Simulation summary

MnYKSe3 (Cmcm, orthorhombic) was studied in r2SCAN+rVV10, where its effective electron mass in the c direction equals 2.1 m_e, its me* along a equals 2.2 m_e and its me*[010] equals 16 m_e.